Calculations on ordered Sr<sub>0.5</sub>Ca<sub>0.5</sub>ClF [P4/nmm, no. 129] with DFT (r2SCAN) yield a Sr-site V<sub>zz</sub> of 0.82 ×10²¹ V/m², a η of the EFG at Sr of 0.00, a size of the Sr NMR quadrupolar coupling C<sub>Q</sub> of 6.07 MHz, a highest NQR transition frequency for Sr of 1.01 MHz, a Ca-site V<sub>zz</sub> of 0.43 ×10²¹ V/m² and a η of the EFG at Ca of 0.00.

Calculations on RbNa<sub>2</sub>Mn<sub>3</sub>(P<sub>2</sub>O<sub>7</sub>)<sub>2</sub>Cl [C2/c, no. 15] with r2SCAN+U yield a Rb-site V<sub>zz</sub> of 3.86 ×10²¹ V/m², a η of the EFG at Rb of 0.65, a size of the Rb NMR quadrupolar coupling C<sub>Q</sub> of 12.5 MHz, a highest NQR transition frequency for Rb of 6.66 MHz, a Na-site V<sub>zz</sub> of -0.93 ×10²¹ V/m² and a η of the EFG at Na of 0.30.

Calculations on Y<sub>2</sub>Ru<sub>2</sub>Al [Cmce, no. 64] with DFT (r2SCAN) yield an Al-site V<sub>zz</sub> of 4.45 ×10²¹ V/m², a η of the EFG at Al of 0.93, a size of the Al NMR quadrupolar coupling C<sub>Q</sub> of 15.8 MHz and a highest NQR transition frequency for Al of 4.22 MHz.

Calculations on CuZnRhF<sub>6</sub> [P4<sub>2</sub>nm, no. 102] with DFT (r2SCAN) yield a Cu-site V<sub>zz</sub> of -1.81 ×10²¹ V/m², a η of the EFG at Cu of 0.99, a size of the Cu NMR quadrupolar coupling C<sub>Q</sub> of 9.62 MHz, a highest NQR transition frequency for Cu of 5.54 MHz, a Zn-site V<sub>zz</sub> of 2.18 ×10²¹ V/m² and a η of the EFG at Zn of 0.45.

With DFT (r2SCAN), we obtain for Y2MgSn2 [Immm] an Y-site V<sub>zz</sub> of -2.83 ×10²¹ V/m², a η of the EFG at Y of 0.84, a Mg-site V<sub>zz</sub> of 0.52 ×10²¹ V/m², a η of the EFG at Mg of 0.92, a size of the Mg NMR quadrupolar coupling C<sub>Q</sub> of 2.50 MHz and a highest NQR transition frequency for Mg of 0.670 MHz.

With r2SCAN+U, we obtain for YCrNpO6 [P-31c] an O-site V<sub>zz</sub> of -3.95 ×10²¹ V/m², a η of the EFG at O of 0.57, a size of the O NMR quadrupolar coupling C<sub>Q</sub> of 2.44 MHz and a highest NQR transition frequency for O of 0.694 MHz.

Calculations on NbWCr4 [F-43m] with DFT (r2SCAN) yield a Nb-site V<sub>zz</sub> of 0.00 ×10²¹ V/m², a W-site V<sub>zz</sub> of 0.00 ×10²¹ V/m², a Cr-site V<sub>zz</sub> of -2.13 ×10²¹ V/m², a η of the EFG at Cr of 0.00, a size of the Cr NMR quadrupolar coupling C<sub>Q</sub> of 7.73 MHz and a highest NQR transition frequency for Cr of 3.86 MHz.

Calculations on ZnIn<sub>2</sub>SnF<sub>6</sub> [R-3, no. 148] with DFT (r2SCAN) yield a Zn-site V<sub>zz</sub> of -2.50 ×10²¹ V/m², a η of the EFG at Zn of 0.00, a size of the Zn NMR quadrupolar coupling C<sub>Q</sub> of 7.38 MHz, a highest NQR transition frequency for Zn of 2.21 MHz, an In-site V<sub>zz</sub> of -15.7 ×10²¹ V/m² and a η of the EFG at In of 0.00.

Calculations on YRh6Ge3Si [P-6m2] with DFT (r2SCAN) yield an Y-site V<sub>zz</sub> of -3.87 ×10²¹ V/m², a η of the EFG at Y of 0.00, a Ge-site V<sub>zz</sub> of 8.19 ×10²¹ V/m², a η of the EFG at Ge of 0.46, a size of the Ge NMR quadrupolar coupling C<sub>Q</sub> of 38.8 MHz and a highest NQR transition frequency for Ge of 6.36 MHz.

Calculations on Sc<sub>3</sub>GaN [Pm-3m, no. 221] with DFT (r2SCAN) yield a Sc-site V<sub>zz</sub> of -8.29 ×10²¹ V/m², a η of the EFG at Sc of 0.00, a size of the Sc NMR quadrupolar coupling C<sub>Q</sub> of 44.1 MHz, a highest NQR transition frequency for Sc of 9.45 MHz, a Ga-site V<sub>zz</sub> of 0.00 ×10²¹ V/m² and a N-site V<sub>zz</sub> of 0.00 ×10²¹ V/m².

With DFT (r2SCAN), we obtain for Ag4ZnIn7 [P-3m1] a Zn-site V<sub>zz</sub> of -4.18 ×10²¹ V/m², a η of the EFG at Zn of 0.00, a size of the Zn NMR quadrupolar coupling C<sub>Q</sub> of 12.3 MHz and a highest NQR transition frequency for Zn of 3.70 MHz.

With DFT (r2SCAN), we obtain for Y<sub>2</sub>Mg<sub>2</sub>Ag [I4/mmm, no. 139] an Y-site V<sub>zz</sub> of -0.70 ×10²¹ V/m², a η of the EFG at Y of 0.00, a Mg-site V<sub>zz</sub> of -0.41 ×10²¹ V/m², a η of the EFG at Mg of 0.00, a size of the Mg NMR quadrupolar coupling C<sub>Q</sub> of 1.99 MHz and a highest NQR transition frequency for Mg of 0.598 MHz.

With DFT (r2SCAN), we obtain for YbPdPb [P-62m] a Pb-site V<sub>zz</sub> of -27.4 ×10²¹ V/m² and a η of the EFG at Pb of 0.32.

Calculations on Tl<sub>2</sub>Ag<sub>2</sub>SnTe<sub>4</sub> [Fmm2, no. 42] with r2SCAN+rVV10 yield a Tl-site V<sub>zz</sub> of -4.67 ×10²¹ V/m², a η of the EFG at Tl of 0.79, an Ag-site V<sub>zz</sub> of -2.90 ×10²¹ V/m², a η of the EFG at Ag of 0.01, a Sn-site V<sub>zz</sub> of -1.25 ×10²¹ V/m² and a η of the EFG at Sn of 0.65.

Calculations on Ba<sub>2</sub>YCr<sub>2</sub>F<sub>11</sub> [P3<sub>2</sub>, no. 145] with r2SCAN+U yield an Y-site V<sub>zz</sub> of -8.13 ×10²¹ V/m² and a η of the EFG at Y of 0.40.

Calculations on Rb2AgNbO4 [I-4] with DFT (r2SCAN) yield an Ag-site V<sub>zz</sub> of 13.7 ×10²¹ V/m², a η of the EFG at Ag of 0.00, a Nb-site V<sub>zz</sub> of 0.63 ×10²¹ V/m², a η of the EFG at Nb of 0.00, a size of the Nb NMR quadrupolar coupling C<sub>Q</sub> of 4.85 MHz and a highest NQR transition frequency for Nb of 0.808 MHz.

With r2SCAN+rVV10, we obtain for C<sub>6</sub>H<sub>18</sub>AsCl<sub>2</sub>NSi<sub>2</sub> [P-1, no. 2] a N-site V<sub>zz</sub> of -5.48 ×10²¹ V/m², a η of the EFG at N of 0.77, a size of the N NMR quadrupolar coupling C<sub>Q</sub> of 2.71 MHz, a highest NQR transition frequency for N of 2.55 MHz, an As-site V<sub>zz</sub> of -30.9 ×10²¹ V/m² and a η of the EFG at As of 0.21.

Calculations on ordered Bi<sub>2</sub>Se<sub>2.5</sub>S<sub>0.5</sub> [C2/m, no. 12] with r2SCAN+rVV10 yield a S-site V<sub>zz</sub> of -6.12 ×10²¹ V/m², a η of the EFG at S of 0.04, a size of the S NMR quadrupolar coupling C<sub>Q</sub> of 10.3 MHz and a highest NQR transition frequency for S of 5.14 MHz.

With DFT (r2SCAN), we obtain for Ta<sub>2</sub>Fe<sub>3</sub>Al [P6<sub>3</sub>/mmc, no. 194] a Ta-site V<sub>zz</sub> of -4.03 ×10²¹ V/m², a η of the EFG at Ta of 0.00, a size of the Ta NMR quadrupolar coupling C<sub>Q</sub> of 309 MHz, a highest NQR transition frequency for Ta of 66.3 MHz, a Fe-site V<sub>zz</sub> of -3.32 ×10²¹ V/m² and a η of the EFG at Fe of 0.07.

With r2SCAN+U+rVV10, we obtain for W<sub>6</sub>PCl<sub>17</sub> [C2, no. 5] a P-site V<sub>zz</sub> of 1.65 ×10²¹ V/m² and a η of the EFG at P of 0.47.

Calculations on NbCoNiPt [Pmmm, no. 47] with DFT (r2SCAN) yield a Nb-site V<sub>zz</sub> of 1.59 ×10²¹ V/m², a η of the EFG at Nb of 0.66, a size of the Nb NMR quadrupolar coupling C<sub>Q</sub> of 12.3 MHz, a highest NQR transition frequency for Nb of 1.98 MHz and a Co-site V<sub>zz</sub> of 2.27 ×10²¹ V/m².

With DFT (r2SCAN), we obtain for K<sub>3</sub>Mo<sub>4</sub>O<sub>13</sub>F·3H<sub>2</sub>O [P-1, no. 2] a F-site V<sub>zz</sub> of 9.01 ×10²¹ V/m² and a η of the EFG at F of 0.22.

Calculations on HfTi2Ni [P4/mmm] with DFT (r2SCAN) yield a Hf-site V<sub>zz</sub> of 1.73 ×10²¹ V/m², a η of the EFG at Hf of 0.00, a size of the Hf NMR quadrupolar coupling C<sub>Q</sub> of 141 MHz, a highest NQR transition frequency for Hf of 30.2 MHz, a Ti-site V<sub>zz</sub> of 1.63 ×10²¹ V/m² and a η of the EFG at Ti of 0.00.

Calculations on C<sub>26</sub>H<sub>18</sub>Cl<sub>6</sub>FeN<sub>10</sub>S<sub>2</sub> [P-1, no. 2] with r2SCAN+rVV10 yield a Fe-site V<sub>zz</sub> of -2.96 ×10²¹ V/m², a η of the EFG at Fe of 0.22, a S-site V<sub>zz</sub> of 21.5 ×10²¹ V/m², a η of the EFG at S of 0.03, a size of the S NMR quadrupolar coupling C<sub>Q</sub> of 36.0 MHz and a highest NQR transition frequency for S of 18.0 MHz.

Calculations on Na<sub>4</sub>Ba<sub>3</sub>As<sub>4</sub> [Immm, no. 71] with r2SCAN+rVV10 yield a Na-site V<sub>zz</sub> of -0.40 ×10²¹ V/m², a η of the EFG at Na of 0.90, a size of the Na NMR quadrupolar coupling C<sub>Q</sub> of 1.01 MHz and a highest NQR transition frequency for Na of 0.569 MHz.

With r2SCAN+rVV10, we obtain for alpha-Hf(HPO<sub>4</sub>)<sub>2</sub>·H<sub>2</sub>O a Hf-site V<sub>zz</sub> of -1.71 ×10²¹ V/m², a η of the EFG at Hf of 0.71, a size of the Hf NMR quadrupolar coupling C<sub>Q</sub> of 139 MHz and a highest NQR transition frequency for Hf of 28.2 MHz.

Calculations on Ti<sub>5</sub>Ta<sub>2</sub>Pd [Fmm2, no. 42] with DFT (r2SCAN) yield a Ta-site V<sub>zz</sub> of 22.2 ×10²¹ V/m², a η of the EFG at Ta of 0.35, a size of the Ta NMR quadrupolar coupling C<sub>Q</sub> of 1700 MHz, a highest NQR transition frequency for Ta of 360 MHz, a Pd-site V<sub>zz</sub> of -1.18 ×10²¹ V/m² and a η of the EFG at Pd of 0.99.

With DFT (r2SCAN), we obtain for SrMgRh [P-62m, no. 189] a Sr-site V<sub>zz</sub> of -2.94 ×10²¹ V/m², a η of the EFG at Sr of 0.07, a size of the Sr NMR quadrupolar coupling C<sub>Q</sub> of 21.7 MHz, a highest NQR transition frequency for Sr of 3.62 MHz, a Mg-site V<sub>zz</sub> of -0.74 ×10²¹ V/m² and a η of the EFG at Mg of 0.09.

Calculations on KCuZrTe<sub>2</sub>S [Cmcm, no. 63] with r2SCAN+rVV10 yield a Te-site V<sub>zz</sub> of 8.21 ×10²¹ V/m², a η of the EFG at Te of 0.78, a S-site V<sub>zz</sub> of 3.49 ×10²¹ V/m², a η of the EFG at S of 0.85, a size of the S NMR quadrupolar coupling C<sub>Q</sub> of 5.86 MHz and a highest NQR transition frequency for S of 3.26 MHz.

With DFT (r2SCAN), we obtain for SrAg<sub>8</sub>In<sub>4</sub> [I4/mmm, no. 139] an In-site V<sub>zz</sub> of -4.95 ×10²¹ V/m², a η of the EFG at In of 0.15, a size of the In NMR quadrupolar coupling C<sub>Q</sub> of 92.3 MHz and a highest NQR transition frequency for In of 15.4 MHz.

With DFT (r2SCAN), we obtain for SrInAlGe2 [P3m1] a Sr-site V<sub>zz</sub> of -0.05 ×10²¹ V/m², a η of the EFG at Sr of 0.00, a size of the Sr NMR quadrupolar coupling C<sub>Q</sub> of 0.337 MHz, a highest NQR transition frequency for Sr of 0.056 MHz, an In-site V<sub>zz</sub> of 2.54 ×10²¹ V/m² and a η of the EFG at In of 0.00.

Calculations on EuZn<sub>2</sub>Si<sub>2</sub> [I4/mmm, no. 139] with DFT (r2SCAN) yield a Eu-site V<sub>zz</sub> of 4.43 ×10²¹ V/m², a η of the EFG at Eu of 0.00, a size of the Eu NMR quadrupolar coupling C<sub>Q</sub> of 96.7 MHz, a highest NQR transition frequency for Eu of 29.0 MHz, a Zn-site V<sub>zz</sub> of -2.98 ×10²¹ V/m² and a η of the EFG at Zn of 0.00.